{"compound": "Se₈₀Ge₁₃Sb₇ glass", "method": "r²SCAN+rVV10", "remark": "a learned potential made the glass; this method failed its lab check; its conductivities tend to be low", "Allen-Feldman thermal conductivity (600 K) [W/(m K)]": 0.133}
{"compound": "MnCdS₂", "space_group": "P4̄m2, #115", "system": "on the lattice of MnCoS2", "method": "HSE06", "largest spin moment on one atom [μB]": 4.238}